First-principles data

We ran r2SCAN+rVV10 on Ba2MgThSe5 (Cmc21) and found that its formation energy relative to the convex hull is 20 meV atom⁻¹, its crystal binding energy relative to isolated atoms is 4.99 eV per atom, its ρ is 5.69 g/cm³ and its energy of formation including the spin-orbit interaction is -2.085 eV per atom.
We ran r2SCAN on AuPO4 (gold(III) phosphate) (I-4) and found that its formation energy relative to the convex hull is 62 meV atom⁻¹, its crystal binding energy relative to isolated atoms is 4.40 eV per atom, its ρ is 6.48 g/cm³ and its energy of formation including the spin-orbit interaction is -1.391 eV per atom.
We ran r2SCAN on MgZnGeO4 (P4122) and found that its formation energy relative to the convex hull is 33 meV atom⁻¹, its crystal binding energy relative to isolated atoms is 4.77 eV per atom and its ρ is 5.28 g/cm³.
We ran r2SCAN on K2PuF6 (Immm) and found that its formation energy relative to the convex hull is 0.0 meV atom⁻¹, its crystal binding energy relative to isolated atoms is 4.74 eV per atom, its ρ is 4.79 g/cm³ and its energy of formation including the spin-orbit interaction is -3.607 eV per atom.
When KNa4GeAs3 (Pnma) is calculated with r2SCAN+rVV10, the formation energy relative to the convex hull is 0.0 meV atom⁻¹, the crystal binding energy relative to isolated atoms is 2.61 eV per atom and the ρ is 3.07 g/cm³.
When Sr5AlI5 (C2/m) is calculated with r2SCAN+rVV10, the formation energy relative to the convex hull is 16 meV atom⁻¹, the crystal binding energy relative to isolated atoms is 3.25 eV per atom, the ρ is 3.90 g/cm³ and the energy of formation including the spin-orbit interaction is -1.356 eV per atom.
When K3NbTe2S2 (Fmm2) is calculated with r2SCAN+rVV10, the formation energy relative to the convex hull is 55 meV atom⁻¹, the crystal binding energy relative to isolated atoms is 3.78 eV per atom, the ρ is 3.24 g/cm³ and the energy of formation including the spin-orbit interaction is -1.191 eV per atom.
When Rb6AgI5 (C2/m) is calculated with r2SCAN+rVV10, the formation energy relative to the convex hull is 52 meV atom⁻¹, the crystal binding energy relative to isolated atoms is 2.66 eV per atom, the ρ is 3.60 g/cm³ and the energy of formation including the spin-orbit interaction is -1.361 eV per atom.
When CdNpF6 (R-3) is calculated with r2SCAN, the formation energy relative to the convex hull is 54 meV atom⁻¹, the crystal binding energy relative to isolated atoms is 4.72 eV per atom, the ρ is 5.43 g/cm³ and the energy of formation including the spin-orbit interaction is -3.380 eV per atom.
We ran r2SCAN on Na6CdO4 (P42/nmc) and found that its formation energy relative to the convex hull is 0.0 meV atom⁻¹, its crystal binding energy relative to isolated atoms is 3.09 eV per atom and its ρ is 3.31 g/cm³.
When K2MnSnBr6 (R-3) is calculated with r2SCAN+U+rVV10, the formation energy relative to the convex hull is 45 meV atom⁻¹, the ρ is 3.75 g/cm³ and the energy of formation including the spin-orbit interaction is -1.390 eV per atom.
We ran r2SCAN on NaMgIrO4 (Imma) and found that its formation energy relative to the convex hull is 30 meV atom⁻¹, its crystal binding energy relative to isolated atoms is 4.71 eV per atom, its ρ is 5.94 g/cm³ and its energy of formation including the spin-orbit interaction is -1.678 eV per atom.
We ran r2SCAN+rVV10 on Li2SnGeBr6 (R3) and found that its formation energy relative to the convex hull is 24 meV atom⁻¹, its crystal binding energy relative to isolated atoms is 3.05 eV per atom, its ρ is 4.01 g/cm³ and its energy of formation including the spin-orbit interaction is -1.083 eV per atom.
We ran r2SCAN+rVV10 on Rb2LaBiSe4 (P2/m) and found that its formation energy relative to the convex hull is 3 meV atom⁻¹, its crystal binding energy relative to isolated atoms is 3.90 eV per atom, its ρ is 5.31 g/cm³ and its energy of formation including the spin-orbit interaction is -1.460 eV per atom.
When ScGa2MoO6 (C2/c) is calculated with r2SCAN+U, the formation energy relative to the convex hull is 13 meV atom⁻¹ and the ρ is 5.27 g/cm³.
When InZrF5 (C2/c) is calculated with r2SCAN, the formation energy relative to the convex hull is 75 meV atom⁻¹, the crystal binding energy relative to isolated atoms is 5.14 eV per atom and the ρ is 3.88 g/cm³.
We ran r2SCAN on KIrCl2F4 (P42/mcm) and found that its formation energy relative to the convex hull is 28 meV atom⁻¹, its crystal binding energy relative to isolated atoms is 3.49 eV per atom, its ρ is 3.80 g/cm³ and its energy of formation including the spin-orbit interaction is -1.742 eV per atom.
When Na2ZrMo3O12 (C2/c) is calculated with r2SCAN, the formation energy relative to the convex hull is 7 meV atom⁻¹, the crystal binding energy relative to isolated atoms is 5.70 eV per atom and the ρ is 4.56 g/cm³.
When Rb2CePmSe4 (P2/m) is calculated with r2SCAN+rVV10 (remark: 4f levels left out), the formation energy relative to the convex hull is 0.0 meV atom⁻¹, the ρ is 4.96 g/cm³ and the M_tot (excl. Pm 4f) is 0.00 μB per formula unit.
We ran r2SCAN+rVV10 on LiUO2(PO4)·4H2O (P4/n) and found that its formation energy relative to the convex hull is 0.0 meV atom⁻¹, its crystal binding energy relative to isolated atoms is 4.64 eV per atom, its ρ is 3.47 g/cm³ and its energy of formation including the spin-orbit interaction is -1.863 eV per atom.
When Fr4Ca3Cl10 (I4/mmm) is calculated with r2SCAN+rVV10, the formation energy relative to the convex hull is 2 meV atom⁻¹, the ρ is 4.03 g/cm³ and the energy of formation including the spin-orbit interaction is -2.622 eV per atom.
When Ra4CaMn2MoO12 (R3m) is calculated with r2SCAN+U, the formation energy relative to the convex hull is 12 meV atom⁻¹, the ρ is 7.43 g/cm³ and the energy of formation including the spin-orbit interaction is -2.664 eV per atom.
When Hg2ZnS3 (Cmc21) is calculated with r2SCAN, the formation energy relative to the convex hull is 27 meV atom⁻¹, the crystal binding energy relative to isolated atoms is 2.34 eV per atom, the ρ is 6.59 g/cm³ and the energy of formation including the spin-orbit interaction is -0.470 eV per atom.
We ran r2SCAN on beta-zinc borate phosphate and found that its formation energy relative to the convex hull is 4 meV atom⁻¹, its crystal binding energy relative to isolated atoms is 4.94 eV per atom and its ρ is 4.35 g/cm³. As measured, it has a density of 4.34 g/cm³ (β, hexagonal, calculated from X-ray cell).
We ran r2SCAN on BaTiIrO6 (P312) and found that its formation energy relative to the convex hull is 35 meV atom⁻¹, its crystal binding energy relative to isolated atoms is 5.63 eV per atom, its ρ is 5.85 g/cm³ and its energy of formation including the spin-orbit interaction is -2.203 eV per atom.
We ran r2SCAN on Ba2Lu2O5 (P4/mmm) and found that its formation energy relative to the convex hull is 68 meV atom⁻¹, its crystal binding energy relative to isolated atoms is 6.33 eV per atom and its ρ is 7.57 g/cm³.
When Ba4UTi3O12 (I4/mmm) is calculated with r2SCAN+U, the formation energy relative to the convex hull is 30 meV atom⁻¹ and the ρ is 6.70 g/cm³.
We ran r2SCAN+rVV10 on Cs2Bi2NpS6 (C2/m) and found that its formation energy relative to the convex hull is 0.0 meV atom⁻¹, its crystal binding energy relative to isolated atoms is 3.92 eV per atom, its ρ is 5.26 g/cm³ and its energy of formation including the spin-orbit interaction is -1.140 eV per atom.
We ran r2SCAN on Li2AgInCl6 (R3) and found that its formation energy relative to the convex hull is 8 meV atom⁻¹, its crystal binding energy relative to isolated atoms is 3.13 eV per atom and its ρ is 3.43 g/cm³.
When Ba2YInSe5 (Cmc21) is calculated with r2SCAN+rVV10, the formation energy relative to the convex hull is 0.0 meV atom⁻¹, the crystal binding energy relative to isolated atoms is 4.71 eV per atom and the ρ is 5.42 g/cm³.
When Na3Tl3HgBr8 (R-3m) is calculated with r2SCAN+rVV10, the formation energy relative to the convex hull is 47 meV atom⁻¹, the crystal binding energy relative to isolated atoms is 2.71 eV per atom, the ρ is 5.29 g/cm³ and the energy of formation including the spin-orbit interaction is -1.139 eV per atom.
We ran r2SCAN+U+rVV10 on ordered VI0.5Br2.5 (P1) and found that its formation energy relative to the convex hull is 41 meV atom⁻¹, its ρ is 4.38 g/cm³ and its energy of formation including the spin-orbit interaction is -0.931 eV per atom.